{"compound": "fcc iridium", "space_group": "Fm-3m", "method": "PW91", "volume of the unit cell (4 atoms) [Å³]": 57.98}
{"compound": "SnSi4C5", "space_group": "I-4m2", "method": "PET-OMAD-S (machine-learned potential)", "unit-cell volume [Å³]": 226.6, "number of formula units Z": 2}
{"compound": "Cd2Zn2S3Te", "space_group": "P3m1", "method": "HSE", "conventional cell volume (8 atoms) [Å³]": 198.5}
{"compound": "CdHgSe2", "space_group": "P3m1", "method": "Stillinger-Weber (force field)", "unit cell volume (4 atoms) [Å³]": 111.7}